Simulation summary

[r²SCAN+rVV10] MgSe2 (C2/m): average Bader volume per Mg atom = 6.2 Å^3, average Bader volume per Se atom = 33.3 Å^3
[r2SCAN] Sr₅Ca₄ (I4/mmm): average Bader volume per Sr atom = 40.7 Å^3, average Bader volume per Ca atom = 61.7 Å^3
[r2SCAN] AgMnCrS₄ (Imma): average Bader volume per Ag atom = 20.7 Å^3, average Bader volume per Mn atom = 9.6 Å^3, average Bader volume per Cr atom = 9.8 Å^3, average Bader volume per S atom = 22.6 Å^3
[r2SCAN] ScPd₇Au₄ (P1̄): average Bader volume per Sc atom = 9.8 Å^3, average Bader volume per Pd atom = 16.0 Å^3, average Bader volume per Au atom = 17.6 Å^3